DFT results

Crystal & Symmetry & System & Theory & Result \\
\hline
Sc2Mn12GaGe11 & P-6m2 & - & DFT-r2SCAN & quadrupole coupling size (Ga) 65.0 MHz; highest NQR line (Ga) 32.5 MHz \\
zinc-blende AlP & F-43m & P vacancy & r2SCAN with HSE06 band edges & zero phonon line (hole capture at charge 0) 1.80 eV; relaxation energy (hole capture at charge 0) 0.38 eV; mean phonon energy (hole capture at charge 0) 33 meV; lower bound on the Huang Rhys factor (hole capture at charge 0) 11.5; classical barrier to nonradiative capture (hole capture at charge 0) 1.35 eV; emission peak if radiative (hole capture at charge 0) 1.42 eV \\
F₇KPdZr & Pnna & - & DFT-r2SCAN & distance to the next valence band of its spin 0.00 eV \\
Cu₂GeO₄ & C2/c & - & DFT-r2SCAN & lowest optical phonon at the zone centre (negative if imaginary) 110.0 cm⁻¹ \\